AlBNAs (P3m1) was studied in r2SCAN, where its conventional cell volume (4 atoms) equals 49.44 Å³.
Within r2SCAN+rVV10, CrTeCl (P3m1) is found to have a volume of the unit cell (3 atoms) of 74.19 Å³ and a volume per atom of 24.73 Å³.
Within r2SCAN+rVV10, FeSi₃P₅ (P6₃/mmc) is found to have a unit cell volume of 299.0 Å³, a number of formula units Z of 2 and a volume per atom of 16.61 Å³.
Cs₃TaS₄ (Cmc2₁) was studied in PBE, where its unit cell volume equals 1240 Å³ and its number of atoms in the cell equals 32.
Within SevenNet-0 (machine-learned potential), Mg₂ScTiIr₂Zn₂ (P4̄m2) is found to have a unit cell volume (Z = 1) of 130.0 Å³.
La₃Rh₇Sb₄ (C2/m) was studied in r2SCAN, where its unit-cell volume equals 568.4 Å³ and its number of formula units Z equals 2.
Within PBEsol, AlNbPt2 (P4/mmm) is found to have a conventional cell volume of 60.01 Å³ and a number of atoms in the cell of 4.
Within HSE06, K₂Cu₃P₂ (R3̄m) is found to have a cell volume V (hexagonal axes) of 566.4 Å³, a number of atoms in the cell of 21 and a volume per atom of 26.97 Å³.
Within r2SCAN+D4, La₄O₅Cl₂ (R3̄m) is found to have a unit cell volume (hexagonal axes, Z = 3) of 649.8 Å³ and a volume per atom of 19.69 Å³.
Y4Co2InGa3 (Cm) was studied in PBEsol, where its unit cell volume equals 408.4 Å³, its number of atoms in the cell equals 20 and its volume per atom equals 20.42 Å³.
Within PBEsol, WN (P6₃mc) is found to have a conventional cell volume of 46.38 Å³ and a number of formula units Z of 2.
Ti₄Ta₄TeSe₃ (I4mm) was studied in rVV10, where its volume of the unit cell equals 479.6 Å³ and its number of atoms in the cell equals 24.